KSi2N3 (space group Cc) / HSE06 hybrid DFT / conventional cell volume (24 atoms) 268.3 Å³
tetragonal InBN2 (space group P-4m2, no. 115) / GGA-PBEsol / conventional cell volume (4 atoms) 39.71 Å³
monoclinic La-Ag-Cu compound La8AgCu2 (space group C2/m, no. 12) / PET-OMAD-S (machine-learned potential) / conventional cell volume 614.3 Å³ / number of atoms in the cell 22 / volume per atom 27.92 Å³
NiPS3 (space group C2/m) / vdW-DF-cx / conventional cell volume (20 atoms) 355.2 Å³
trigonal lithium tin fluoride Li2SnF6 (space group P-31m, no. 162) / sX-LDA / conventional cell volume 86.87 Å³ / number of atoms in the cell 9
cubic Ni (space group Im-3m, no. 229) / r2SCAN meta-GGA / conventional cell volume 21.15 Å³ / number of atoms in the cell 2
MgGa2O2 (space group P-3m1) / r2SCAN meta-GGA / conventional cell volume (60 atoms) 731.4 Å³
As2Te3 (space group C2/m) / vdW-DF-cx / conventional cell volume 563.9 Å³ / number of atoms in the cell 20 / volume per atom 28.20 Å³
monoclinic magnesium cadmium selenide MgCdSe2 (space group Cm, no. 8) / HISS / conventional cell volume 436.5 Å³ / number of atoms in the cell 16
trigonal Mo2TiSiC4 (space group P3m1, no. 156) / PET-MAD-S 1.6 (machine-learned potential) / conventional cell volume (Z = 1) 97.76 Å³ / volume per atom 12.22 Å³
BaPt5In2 (space group Pna21) / r2SCAN meta-GGA / conventional cell volume (32 atoms) 657.0 Å³
PbFCl-type ZrOS / GGA-PBEsol / conventional cell volume (Z = 2) 80.54 Å³
Ca(OH)Cl (space group P63mc) / r2SCAN meta-GGA / conventional cell volume 127.0 Å³ / number of atoms in the cell 8
matlockite-type SrClF (space group P4/nmm) / LAK / conventional cell volume 120.1 Å³ / number of formula units Z 2
rhombohedral K-Pb compound KPb (space group R-3m, no. 166) / r2SCAN+rVV10 / conventional cell volume (hexagonal axes) 459.0 Å³ / number of formula units Z 6 / volume per atom 38.25 Å³
monoclinic Ta3Nb3As3Sb2P (space group C2, no. 5) / r2SCAN meta-GGA / conventional cell volume (Z = 2) 442.9 Å³